DFT results

When delafossite CuGaO2 [R-3m] is calculated with PET-OMAD-S (machine-learned potential), the cell volume V (hexagonal axes, Z = 3) is 130.9 Å³ and the volume per atom is 10.91 Å³.
We ran DFT-r2SCAN on ScPd2Ga [Fm-3m] and found that its cell volume V is 254.4 Å³ and its number of atoms in the cell is 16.